DFT results

## PbSrBa (F-43m, #216)
r2SCAN meta-GGA results
calculated density: 5.04 g/cc
ΔE vs. competing phases: 70 meV atom⁻¹
cohesive energy per atom: 2.90 eV atom⁻¹

## CaAu2 (Imma)
r2SCAN meta-GGA results
calculated density: 10.73 g/cc
cohesive energy per atom: 3.74 eV atom⁻¹
N(EF): 0.302 per eV per atom

## SiNBr (Iba2)
r2SCAN meta-GGA results
calculated density: 3.47 g/cc
ΔE vs. competing phases: 8 meV atom⁻¹
cohesive energy per atom: 4.72 eV atom⁻¹

## Cu2MnO3 (Ama2)
r2SCAN meta-GGA results
calculated density: 5.72 g/cc
cohesive energy per atom: 4.38 eV atom⁻¹

## CdNa₂Te₂ (Ibam, #72)
r²SCAN+rVV10 results
calculated density: 4.48 g/cc
cohesive energy per atom: 2.58 eV atom⁻¹

## LiMn(PO4)(OH) (P-1)
r2SCAN meta-GGA results
calculated density: 3.34 g/cc
ΔE vs. competing phases: -2 meV atom⁻¹
cohesive energy per atom: 4.92 eV atom⁻¹

## lithium azide (LiN₃) (C2/m, #12)
r²SCAN+rVV10 results
calculated density: 1.95 g/cc
ΔE vs. competing phases: 51 meV atom⁻¹
cohesive energy per atom: 4.22 eV atom⁻¹
measured: density 1.83 g/cm³ (monoclinic)

## ilmenite-type magnesium metastannate
r²SCAN+rVV10 results
calculated density: 5.67 g/cc
ΔE vs. competing phases: 5 meV atom⁻¹
cohesive energy per atom: 5.14 eV atom⁻¹